Calculated properties

compound & symmetry & theory & result \\
\hline
cubic Sc$_3$CBi & Pm-3m, no. 221 & r2SCAN meta-GGA & electron occupation of the 3d subshell per scandium atom 1.9; normalized first moment of the occupied Sc 3d projected density of states about E$_F$ -2.52 eV; electron occupation of the 2p subshell per carbon atom 3.5; normalized first moment of the occupied C 2p projected density of states about E$_F$ -3.13 eV; electron occupation of the 6s subshell per bismuth atom 1.6; normalized first moment of the occupied Bi 6s projected density of states about E$_F$ -12.21 eV \\
rhombohedral RuAg6F12 & R-3 & r2SCAN meta-GGA & electron occupation of the 4d subshell per silver atom 9.7; occupied Ag 4d band center relative to the valence band maximum -1.51 eV; electron occupation of the 4d subshell per ruthenium atom 5.5; occupied Ru 4d band center relative to the valence band maximum -4.66 eV; electron occupation of the 2p subshell per fluorine atom 5.6; occupied F 2p band center relative to the valence band maximum -4.49 eV \\
orthorhombic VWCr & Cmcm, no. 63 & r2SCAN meta-GGA & electron occupation of the 3d subshell per vanadium atom 3.9; normalized first moment of the occupied V 3d projected density of states about E$_F$ -1.70 eV; electron occupation of the 5d subshell per tungsten atom 5.0; normalized first moment of the occupied W 5d projected density of states about E$_F$ -2.64 eV; electron occupation of the 3d subshell per chromium atom 5.2; normalized first moment of the occupied Cr 3d projected density of states about E$_F$ -1.79 eV \\
tetragonal ScCo$_4$Ga$_8$ & I4/mmm, no. 139 & r2SCAN meta-GGA & electron occupation of the 3d subshell per scandium atom 1.9; normalized first moment of the occupied Sc 3d projected density of states about E$_F$ -2.28 eV; electron occupation of the 3d subshell per cobalt atom 8.0; normalized first moment of the occupied Co 3d projected density of states about E$_F$ -1.80 eV; electron occupation of the 4s subshell per gallium atom 1.0; normalized first moment of the occupied Ga 4s projected density of states about E$_F$ -7.20 eV \\